Simulation summary

Formula  Symmetry  Functional  Formation energy from the elements [eV per atom]
monoclinic RbZn4(BO3)3  P2/c  r²SCAN  -2.14